Within r2SCAN meta-GGA, BaCuS$_2$ in P4/nmm, tetragonal is found to have an EFG V$_{zz}$ (Ba) of 5.86 ×10²¹ V/m², a Ba quadrupolar asymmetry parameter η$_Q$ of 0.00, a magnitude of the Ba quadrupole coupling constant of 33.5 MHz, a highest Ba NQR frequency of 16.7 MHz, an EFG V$_{zz}$ (Cu) of -6.75 ×10²¹ V/m² and a Cu quadrupolar asymmetry parameter η$_Q$ of 0.00.

Ce3Si2S8Cl in C2/c was studied in r2SCAN meta-GGA, where its EFG V$_{zz}$ (Si) equals -0.88 ×10²¹ V/m², its Si quadrupolar asymmetry parameter η$_Q$ equals 0.11, its EFG V$_{zz}$ (Cl) equals -5.49 ×10²¹ V/m², its Cl quadrupolar asymmetry parameter η$_Q$ equals 0.10, its magnitude of the Cl quadrupole coupling constant equals 10.8 MHz and its highest Cl NQR frequency equals 5.43 MHz.

Within r2SCAN meta-GGA, Na2Ti2Sb2O in I4/mmm is found to have an EFG V$_{zz}$ (Na) of 0.12 ×10²¹ V/m², a Na quadrupolar asymmetry parameter η$_Q$ of 0.35, a magnitude of the Na quadrupole coupling constant of 0.300 MHz, a highest Na NQR frequency of 0.153 MHz, an EFG V$_{zz}$ (Ti) of 4.88 ×10²¹ V/m² and a Ti quadrupolar asymmetry parameter η$_Q$ of 0.34.

ZrCuGa in P63/mmc was studied in r2SCAN meta-GGA, where its EFG V$_{zz}$ (Zr) equals -9.57 ×10²¹ V/m², its Zr quadrupolar asymmetry parameter η$_Q$ equals 0.00, its magnitude of the Zr quadrupole coupling constant equals 40.7 MHz, its highest Zr NQR frequency equals 12.2 MHz, its EFG V$_{zz}$ (Cu) equals 2.61 ×10²¹ V/m² and its Cu quadrupolar asymmetry parameter η$_Q$ equals 0.00.

Within r2SCAN meta-GGA, LaRhPdSnSb in P4/nmm is found to have an EFG V$_{zz}$ (La) of 3.86 ×10²¹ V/m², a La quadrupolar asymmetry parameter η$_Q$ of 0.00, a magnitude of the La quadrupole coupling constant of 19.2 MHz, a highest La NQR frequency of 4.12 MHz, an EFG V$_{zz}$ (Rh) of -0.50 ×10²¹ V/m² and a Rh quadrupolar asymmetry parameter η$_Q$ of 0.00.

BaO$_{15}$V$_{10}$ in Cmce, orthorhombic was studied in r2SCAN+U, where its EFG V$_{zz}$ (Ba) equals -5.89 ×10²¹ V/m², its Ba quadrupolar asymmetry parameter η$_Q$ equals 0.04, its magnitude of the Ba quadrupole coupling constant equals 33.6 MHz and its highest Ba NQR frequency equals 16.8 MHz.

Within r2SCAN meta-GGA, Ag$_2$CsF$_8$Hf in C2/m, monoclinic is found to have an EFG V$_{zz}$ (Cs) of -14.8 ×10²¹ V/m², a Cs quadrupolar asymmetry parameter η$_Q$ of 0.12, a magnitude of the Cs quadrupole coupling constant of 1.23 MHz, a highest Cs NQR frequency of 0.262 MHz, an EFG V$_{zz}$ (Ag) of 8.34 ×10²¹ V/m² and an Ag quadrupolar asymmetry parameter η$_Q$ of 0.39.

F$_5$HfRb in Cmce, orthorhombic was studied in r2SCAN meta-GGA, where its EFG V$_{zz}$ (Rb) equals -1.84 ×10²¹ V/m², its Rb quadrupolar asymmetry parameter η$_Q$ equals 0.93, its magnitude of the Rb quadrupole coupling constant equals 5.93 MHz, its highest Rb NQR frequency equals 3.37 MHz, its EFG V$_{zz}$ (Hf) equals -22.2 ×10²¹ V/m² and its Hf quadrupolar asymmetry parameter η$_Q$ equals 0.13.

Within r2SCAN+rVV10, C$_{12}$H$_8$CoN$_2$O$_6$ in C2/c, monoclinic is found to have an EFG V$_{zz}$ (N) of 4.42 ×10²¹ V/m², a N quadrupolar asymmetry parameter η$_Q$ of 0.30, a magnitude of the N quadrupole coupling constant of 2.18 MHz, a highest N NQR frequency of 1.80 MHz, an EFG V$_{zz}$ (Co) of -10.5 ×10²¹ V/m² and a Co quadrupolar asymmetry parameter η$_Q$ of 0.31.

Within r2SCAN+U, SrMgNiF6 in P-31c is found to have an EFG V$_{zz}$ (Sr) of -3.32 ×10²¹ V/m², a Sr quadrupolar asymmetry parameter η$_Q$ of 0.00, a magnitude of the Sr quadrupole coupling constant of 24.5 MHz, a highest Sr NQR frequency of 4.08 MHz, an EFG V$_{zz}$ (Mg) of 0.26 ×10²¹ V/m² and a Mg quadrupolar asymmetry parameter η$_Q$ of 0.00.

Within r2SCAN+rVV10, Cs$_3$PaTe$_8$ in I-42m, tetragonal is found to have an EFG V$_{zz}$ (Pa) of -14.2 ×10²¹ V/m² and a Pa quadrupolar asymmetry parameter η$_Q$ of 0.00.

Within r2SCAN+rVV10, La7PS5 in Cmcm is found to have an EFG V$_{zz}$ (P) of 2.72 ×10²¹ V/m² and a P quadrupolar asymmetry parameter η$_Q$ of 0.60.

Within r2SCAN meta-GGA, Ir$_4$Nb$_4$Ru$_5$ in I4/m, tetragonal is found to have an EFG V$_{zz}$ (Nb) of -2.86 ×10²¹ V/m², a Nb quadrupolar asymmetry parameter η$_Q$ of 0.20, a magnitude of the Nb quadrupole coupling constant of 22.2 MHz and a highest Nb NQR frequency of 3.68 MHz.

CdCoLa$_2$O$_6$ in R-3, rhombohedral was studied in r2SCAN+U, where its EFG V$_{zz}$ (Co) equals 14.2 ×10²¹ V/m², its Co quadrupolar asymmetry parameter η$_Q$ equals 0.00, its magnitude of the Co quadrupole coupling constant equals 144 MHz, its highest Co NQR frequency equals 30.9 MHz, its EFG V$_{zz}$ (O) equals 9.17 ×10²¹ V/m² and its O quadrupolar asymmetry parameter η$_Q$ equals 0.25.

Within r2SCAN meta-GGA, BiHf in P2$_1$3, cubic is found to have an EFG V$_{zz}$ (Hf) of 8.15 ×10²¹ V/m², a Hf quadrupolar asymmetry parameter η$_Q$ of 0.00, a magnitude of the Hf quadrupole coupling constant of 664 MHz, a highest Hf NQR frequency of 142 MHz, an EFG V$_{zz}$ (Bi) of -13.7 ×10²¹ V/m² and a Bi quadrupolar asymmetry parameter η$_Q$ of 0.00.

Within r2SCAN meta-GGA, AuGeLa in P-6m2, hexagonal is found to have an EFG V$_{zz}$ (La) of -3.20 ×10²¹ V/m², a La quadrupolar asymmetry parameter η$_Q$ of 0.00, a magnitude of the La quadrupole coupling constant of 15.9 MHz, a highest La NQR frequency of 3.42 MHz, an EFG V$_{zz}$ (Ge) of -5.61 ×10²¹ V/m² and a Ge quadrupolar asymmetry parameter η$_Q$ of 0.00.

Sc6Ir5Cu in Immm was studied in r2SCAN meta-GGA, where its EFG V$_{zz}$ (Cu) equals 0.85 ×10²¹ V/m², its Cu quadrupolar asymmetry parameter η$_Q$ equals 0.02, its magnitude of the Cu quadrupole coupling constant equals 4.54 MHz and its highest Cu NQR frequency equals 2.27 MHz.

HPbS in P2$_1$/c, monoclinic was studied in r2SCAN+rVV10, where its EFG V$_{zz}$ (Pb) equals -28.6 ×10²¹ V/m², its Pb quadrupolar asymmetry parameter η$_Q$ equals 0.04, its EFG V$_{zz}$ (H) equals 3.03 ×10²¹ V/m², its H quadrupolar asymmetry parameter η$_Q$ equals 0.00, its magnitude of the H quadrupole coupling constant equals 0.209 MHz and its highest H NQR frequency equals 0.157 MHz.

Cs$_3$GaLi$_2$Mo$_4$O$_{16}$ in I-42d, tetragonal was studied in r2SCAN meta-GGA, where its EFG V$_{zz}$ (Li) equals 0.017 ×10²¹ V/m², its Li quadrupolar asymmetry parameter η$_Q$ equals 0.73, its magnitude of the Li quadrupole coupling constant equals 0.016 MHz, its highest Li NQR frequency equals 0.009 MHz, its EFG V$_{zz}$ (Ga) equals -1.00 ×10²¹ V/m² and its Ga quadrupolar asymmetry parameter η$_Q$ equals 0.00.

Within r2SCAN meta-GGA, O$_8$SnSrV$_2$ in P-3m1, trigonal is found to have an EFG V$_{zz}$ (V) of -0.006 ×10²¹ V/m², a V quadrupolar asymmetry parameter η$_Q$ of 0.00, a magnitude of the V quadrupole coupling constant of 0.0077 MHz and a highest V NQR frequency of 0.0017 MHz.

Within r2SCAN meta-GGA, AgCa$_2$O$_6$W in P1, triclinic is found to have an EFG V$_{zz}$ (Ag) of -9.25 ×10²¹ V/m², an Ag quadrupolar asymmetry parameter η$_Q$ of 0.27, an EFG V$_{zz}$ (W) of -21.6 ×10²¹ V/m² and a W quadrupolar asymmetry parameter η$_Q$ of 0.18.

Within r2SCAN+rVV10, SiSe2 in P21/c is found to have an EFG V$_{zz}$ (Si) of 0.59 ×10²¹ V/m² and a Si quadrupolar asymmetry parameter η$_Q$ of 0.19.

Au2Zn in I4/mmm was studied in r2SCAN meta-GGA, where its EFG V$_{zz}$ (Zn) equals -0.45 ×10²¹ V/m², its Zn quadrupolar asymmetry parameter η$_Q$ equals 0.00, its magnitude of the Zn quadrupole coupling constant equals 1.33 MHz and its highest Zn NQR frequency equals 0.398 MHz.

BaGaSn$_3$ in I4mm, tetragonal was studied in r2SCAN meta-GGA, where its EFG V$_{zz}$ (Ba) equals -3.70 ×10²¹ V/m², its Ba quadrupolar asymmetry parameter η$_Q$ equals 0.00, its magnitude of the Ba quadrupole coupling constant equals 21.1 MHz, its highest Ba NQR frequency equals 10.6 MHz, its EFG V$_{zz}$ (Ga) equals -1.63 ×10²¹ V/m² and its Ga quadrupolar asymmetry parameter η$_Q$ equals 0.00.

HfGeS4 in Cmc21 was studied in r2SCAN+rVV10, where its EFG V$_{zz}$ (Hf) equals -4.08 ×10²¹ V/m², its Hf quadrupolar asymmetry parameter η$_Q$ equals 0.92, its magnitude of the Hf quadrupole coupling constant equals 333 MHz, its highest Hf NQR frequency equals 64.8 MHz, its EFG V$_{zz}$ (Ge) equals -15.1 ×10²¹ V/m² and its Ge quadrupolar asymmetry parameter η$_Q$ equals 0.14.

C$_3$Ge$_3$Hf$_2$V$_4$ in C2/c, monoclinic was studied in r2SCAN meta-GGA, where its EFG V$_{zz}$ (Hf) equals -6.59 ×10²¹ V/m², its Hf quadrupolar asymmetry parameter η$_Q$ equals 0.43, its magnitude of the Hf quadrupole coupling constant equals 537 MHz and its highest Hf NQR frequency equals 113 MHz.

GaMn$_2$Zr$_3$ in P4/mmm, tetragonal was studied in r2SCAN meta-GGA, where its EFG V$_{zz}$ (Mn) equals -1.11 ×10²¹ V/m², its Mn quadrupolar asymmetry parameter η$_Q$ equals 0.00, its magnitude of the Mn quadrupole coupling constant equals 8.85 MHz, its highest Mn NQR frequency equals 2.65 MHz, its EFG V$_{zz}$ (Ga) equals -7.40 ×10²¹ V/m² and its Ga quadrupolar asymmetry parameter η$_Q$ equals 0.00.

MnTe$_3$V in P2$_1$/m, monoclinic was studied in r2SCAN+rVV10, where its EFG V$_{zz}$ (Mn) equals -0.63 ×10²¹ V/m², its Mn quadrupolar asymmetry parameter η$_Q$ equals 0.28, its magnitude of the Mn quadrupole coupling constant equals 5.00 MHz, its highest Mn NQR frequency equals 1.48 MHz, its EFG V$_{zz}$ (V) equals 1.53 ×10²¹ V/m² and its V quadrupolar asymmetry parameter η$_Q$ equals 0.15.

Within r2SCAN meta-GGA, Al$_2$Ca$_3$Cu$_4$ in C2/m, monoclinic is found to have an EFG V$_{zz}$ (Al) of 2.72 ×10²¹ V/m², an Al quadrupolar asymmetry parameter η$_Q$ of 0.27, a magnitude of the Al quadrupole coupling constant of 9.62 MHz and a highest Al NQR frequency of 2.85 MHz.

Within r2SCAN meta-GGA, Ca2La2Rh3 in R-3m is found to have an EFG V$_{zz}$ (Ca) of -2.19 ×10²¹ V/m², a Ca quadrupolar asymmetry parameter η$_Q$ of 0.00, a magnitude of the Ca quadrupole coupling constant of 2.16 MHz, a highest Ca NQR frequency of 0.464 MHz, an EFG V$_{zz}$ (La) of 4.60 ×10²¹ V/m² and a La quadrupolar asymmetry parameter η$_Q$ of 0.00.

Within r2SCAN+U+rVV10, Cl$_5$CuK$_3$ in I422, tetragonal is found to have an EFG V$_{zz}$ (Cu) of -18.3 ×10²¹ V/m², a Cu quadrupolar asymmetry parameter η$_Q$ of 0.05, a magnitude of the Cu quadrupole coupling constant of 97.1 MHz and a highest Cu NQR frequency of 48.6 MHz.

MgPY$_2$ in R-3m, rhombohedral was studied in r2SCAN+rVV10, where its EFG V$_{zz}$ (Y) equals 2.17 ×10²¹ V/m², its Y quadrupolar asymmetry parameter η$_Q$ equals 0.00, its EFG V$_{zz}$ (Mg) equals -1.77 ×10²¹ V/m², its Mg quadrupolar asymmetry parameter η$_Q$ equals 0.00, its magnitude of the Mg quadrupole coupling constant equals 8.53 MHz and its highest Mg NQR frequency equals 2.56 MHz.